When O3Rb3SV in R3c is calculated with r²SCAN+rVV10, the volume is 23.7 Å³/atom.

We ran r²SCAN+rVV10 on NaCdBi in Pnma and found that its calculated band gap is 0.00 eV.

We ran r²SCAN+U shifted to the HSE06 gap on F9O3V4 in P1 and found that its onset of direct absorption at 1 per μm is 3.02 eV, its calculated onset above band gap is 0.19 eV, its onset of direct absorption at 10 per μm is 3.10 eV, its direct absorption at 589 nm is 0.00 per μm and its efficiency of an ideal solar cell 0.5 μm thick by direct absorption is 3.9 %.

We ran vdW-DF2 on MgIrSn2 in Cmcm and found that its energy of formation is -0.19 eV/atom.

We ran r2SCAN on Be2Sn2AsP3 in C2 and found that its vibrational free energy (50 K) is 53 meV/atom, its vibrational free energy (100 K) is 51 meV/atom, its vibrational free energy (200 K) is 39 meV/atom, its vibrational free energy (298 K) is 18 meV/atom, its vibrational free energy (600 K) is -84 meV/atom and its vibrational free energy (1000 K) is -276 meV/atom.

When a substitutional phosphorus impurity at the arsenic site (PAs) in As2PtRb4 in R-3m (on 1 of 8 sublattice sites) is calculated with r2SCAN, the density of states within about 0.4 eV of the Fermi level is 0.697 states/eV per atom.

As measured, Cr2Zr (Fd-3m) has a bulk modulus of 162 GPa (C15). When C15 Cr2Zr is calculated with PET-OMat, Reuss's bound at 300 K, on a structure that the potential relaxed and DFT didn't, the bulk modulus is 163 GPa.

We ran r2SCAN on Ca6In5Ga in Cmmm and found that its energy of formation is -0.56 eV/atom.

We ran r2SCAN on Ag3AlIn in P21/c and found that its field gradient Vzz (In) is 1.78 ×10²¹ V/m², its field gradient's asymmetry (In) is 0.85, its quadrupole coupling size (In) is 33.2 MHz, its highest NQR line (In) is 5.20 MHz, its field gradient Vzz (Al) is -0.50 ×10²¹ V/m² and its field gradient's asymmetry (Al) is 0.73.

We ran SCAN on HfPd2TiW2 in Imm2 and found that its density of states within about 0.2 eV of the Fermi level is 0.946 states/eV per atom.

When a magnesium antisite on the aluminum site (MgAl) in Al4Mg2O18Si5 in Cccm (Wyckoff 8k, (x, y, z) = (0.25, 0.25, 0.25), lowest defect E_f over the allowed chemical potential range) is calculated with r²SCAN with HSE06 band edges (remark: further charges may be stable), the formation energy with Fermi level in mid gap is 0.43 eV.

We ran HSE06 on Hf3MgO4 in Pm-3m and found that its calculated band gap is 0.00 eV.

We ran HISS on AlCoNiRh in Pmmm and found that its net moment is 0.73 μB/atom.

We ran r²SCAN+SOC on CsSn4Bi3 in P4/mmm and found that its energy of formation is -0.02 eV/atom.

When AlC3Cr2Ta2 in P63/mmc is calculated with r2SCAN (remark: doubtful: it includes the strain energy of another functional's geometry), the energy of formation is -0.42 eV/atom.

When CGe2Si5 in Cm is calculated with r²SCAN+D3(BJ)+SOC, the calculated band gap is 0.00 eV.

We ran r²SCAN with HSE06 band edges on a substitutional lithium impurity at the magnesium site (LiMg) in AgGaMg2S4 in I-42m (growth conditions giving the lowest defect formation energy) (remark: further charges may be stable) and found that its formation energy with Fermi level at valence band top (charge +1) is 1.17 eV, its formation energy with Fermi level at valence band top (charge 0) is 0.93 eV and its formation energy with Fermi level at valence band top (charge -1) is 1.78 eV.

When SnZn2Zr2 in Cmmm is calculated with r2SCAN, the shear modulus is 62.9 GPa, the Young's modulus is 159 GPa, the Poisson ratio is 0.27, the density is 7.62 g/cm³, the hydrostatic bulk modulus is 113 GPa and the universal anisotropy index is 0.50.

We ran PET-MAD-S 1.6 (machine-learned potential) on NiAs-type AlAs in P63/mmc (+2.4% biaxial strain in the (0001) plane, other dimensions held) and found that its lowest optical phonon at the zone centre (negative if imaginary) is 135.1 cm⁻¹.

We ran HSE06+SOC on the In0.5Al0.125Ga0.375P–AlAs heterointerface (substrate: GaAs(110)) and found that its electron barrier from the first layer into the second is -0.127 eV, its hole barrier from the first layer into the second is 0.014 eV, its calculated first layer's gap is 2.082 eV and its calculated second layer's gap is 1.969 eV.

We ran HSE06+SOC on electrons in Ge3(PO4)F3 in P1 and found that its Seebeck coefficient at 300 K (doping 1e+18 per cm³) is -599 μV/K, its Seebeck coefficient at 300 K (doping 1e+19 per cm³) is -402 μV/K, its Seebeck coefficient at 300 K (doping 1e+20 per cm³) is -218 μV/K and its Seebeck coefficient at 300 K (doping 1e+21 per cm³) is -94 μV/K.

When Cd substituting for In (site 4 of 4) in In2BAs3 in P3m1 (1 in 16) is calculated with r2SCAN, the largest spin moment on one atom is 0.092 μB.

We ran r²SCAN+SOC on CdCl6RhTl in P312 and found that its r2SCAN gap with the coupling is 1.75 eV.

When Br2CuS2Se4(011) in P-1 is calculated with r²SCAN+rVV10, the surface energy is 0.17 J/m2.

When CaGe2Zn3 in C2/m is calculated with r2SCAN, the field gradient Vzz (Ca) is 0.59 ×10²¹ V/m², the field gradient's asymmetry (Ca) is 0.77, the quadrupole coupling size (Ca) is 0.587 MHz and the highest NQR line (Ca) is 0.118 MHz.

When Co2IrTi3(10-10) in P-3m1 (3.7-Å-thick slab) is calculated with r2SCAN (remark: doubtful), the work function is 3.73 eV.

We ran r2SCAN on BaCdGe in P63/mmc and found that its field gradient Vzz (Ba) is -1.77 ×10²¹ V/m², its field gradient's asymmetry (Ba) is 0.00, its quadrupole coupling size (Ba) is 10.1 MHz, its highest NQR line (Ba) is 5.04 MHz, its field gradient Vzz (Cd) is 21.3 ×10²¹ V/m² and its field gradient's asymmetry (Cd) is 0.00.

When AlCrF6In in C2 (for T = 300 K) is calculated with r²SCAN+U, the lattice thermal conductivity (a) is 0.98 W/(m K), the lattice thermal conductivity (b) is 1.1 W/(m K) and the lattice thermal conductivity (c) is 0.47 W/(m K).

When BaMg2 in P63/mmc is calculated with r2SCAN, the mean Bader charge (Ba) is 0.93 e and the mean Bader charge (Mg) is -0.46 e.

When Na2UO4 in Pbam is calculated with r2SCAN, the rms displacement along one axis at 0 K (Na) is 0.066 Å, the rms displacement along one axis at 0 K (U) is 0.028 Å and the rms displacement along one axis at 0 K (O) is 0.061 Å.

We ran r2SCAN on KYb(SO4)2 in P-1 and found that its hole mass (along b) is 3.7 m_e and its hole mass (at 17° from [101]) is 42 m_e.

When Au3Mg4Pb in R-3m is calculated with r2SCAN, the density of states within about 0.2 eV of the Fermi level is 0.306 states/eV per atom, the shear modulus (Hill average) is 21.30 GPa, the Young's modulus (Hill average) is 58.00 GPa, the elastic constant C11 is 122.0 GPa, the elastic constant C12 is 59.91 GPa and the elastic constant C13 is 52.19 GPa.